Simulation summary

| crystal | symmetry | system | theory | work function φ [eV] |
|---|---|---|---|---|
| A15 V$_{3}$Ga (111) surface | - | terminated by a half-occupied layer of Ga, with 3 V beneath | r2SCAN meta-GGA | 4.03 |
| Ni8Al2P | I4/mmm | (114) surface, no spin | r2SCAN meta-GGA | 4.86 |